DFT results

Within r2SCAN, BaAcTcN4 in P21/m is found to have an electric field gradient V_zz at Tc of -4.90 ×10²¹ V/m², an asymmetry parameter of the electric field gradient at Tc of 0.10, a size of the Tc NMR quadrupolar coupling C_Q of 15.3 MHz and a highest nuclear quadrupole resonance frequency of technetium of 2.54 MHz.
The (100) surface of BeCN2 in Cmc21 was studied in r2SCAN, where its γ_surf equals 0.46 J m⁻².
NaN3 in R-3m (started as R3m) was studied in PBEsol, where its volume per atom equals 14.6 Å^3/atom.
A (010) thin film of Sc2NiAs (film thickness ~9 Å, plane indexed on the ordered lattice) was studied in HSE06 (remark: doubtful: the cells may be in different spin or electronic states, so their differences needn't come from the stated change), where its electronic DOS in a window of about ±0.2 eV centered on the Fermi energy equals 0.447 states/eV per atom.
NiPdF6 in No. 225 was studied in r2SCAN+U, where its formation energy per atom equals -1.71 eV atom⁻¹.
SrCuO2(O2) in No. 2 was studied in r2SCAN, where its rms atomic displacement of strontium per Cartesian direction at 0 K equals 0.042 Å, its rms atomic displacement of copper per Cartesian direction at 0 K equals 0.041 Å and its rms atomic displacement of oxygen per Cartesian direction at 0 K equals 0.063 Å.
Within r2SCAN, β-NbON (T/K = 600) is found to have a median mean free path of heat-carrying phonons of 19 nm, a median v_g of heat-carrying phonons of 4.1 km s⁻¹ and a median relaxation time τ of the heat carriers of 4.2 ps.
The Si_i defect in parawollastonite (CaSiO3) was studied in r2SCAN with HSE06 band edges, where its unpaired electron count at charge +4 equals 0.00, its unpaired electron count at charge +2 equals 0.00, its unpaired electron count at charge 0 equals 0.00, its unpaired electron count at charge -1 equals 1 and its unpaired electron count at charge -2 equals 0.00.
The Vac_F defect in SrCaNF in No. 160 (at the allowed chemical potentials that minimize its formation energy) was studied in r2SCAN with HSE06 band edges, where its formation energy E_f of the defect with charge +1 for a Fermi level at the top of the valence band equals -1.04 eV and its formation energy E_f of the defect with charge -1 for a Fermi level at the top of the valence band equals 2.53 eV.
ScCuIn in No. 189 was studied in r2SCAN, where its electric field gradient V_zz at Sc equals 0.95 ×10²¹ V/m², its asymmetry parameter of the electric field gradient at Sc equals 0.93, its size of the Sc NMR quadrupolar coupling C_Q equals 5.03 MHz, its highest nuclear quadrupole resonance frequency of scandium equals 0.978 MHz, its electric field gradient V_zz at In equals -6.92 ×10²¹ V/m² and its asymmetry parameter of the electric field gradient at In equals 1.
Ag2HgSeI2 in No. 36 was studied in PET-OMat-S (machine-learned potential), where its volume per atom equals 34.6 Å^3/atom.
K2MnI2Cl2 in No. 12 was studied in r2SCAN+U+rVV10, where its convex hull distance ΔE_hull equals 42 meV atom⁻¹, its ρ equals 3.32 g/cm³ and its ΔE_f with SOC equals -1.630 eV atom⁻¹.